a model fitted to full electron-phonon transport (PBEsol, on bands fitted to HSE06's, with spin-orbit coupling) run on sphalerite ZnSe finished: optimal orientation-averaged p-type S²σ from a model fitted to full e-ph matrix elements = 9.8 μW/(cm K²)